Computed values

Cs2AgAuS2 (Pmma) / DFT-PBEsol / cell volume (Z = 2) 336.7 Å³
ScPt2 (I4/mmm) / DFT-PBEsol / conventional cell volume (Z = 2) 99.18 Å³
cubic perovskite CaNiH3 / DFT-r2SCAN / unit cell volume 42.85 Å³ / number of atoms in the cell 5 / volume per atom 8.570 Å³
Ta2NbC3 (P-3m1) / DFT-PBE / unit-cell volume 67.39 Å³ / number of formula units Z 1
MnP-type PtSi / PET-MAD-S 1.6 (machine-learned potential) / unit cell volume 121.3 Å³ / number of atoms in the cell 8
LuCdF5 (C2/c) / PBE0 / conventional cell volume 459.5 Å³ / number of atoms in the cell 28
ZrSe2 (Pbca) / PET-OMat-S (machine-learned potential) / unit cell volume (24 atoms) 559.4 Å³ / volume per atom 23.31 Å³
Ag2Nb(S2)(P2S6) (Pnma) / r2SCAN0 / volume of the unit cell 2240 Å³ / number of formula units Z 8 / volume per atom 21.54 Å³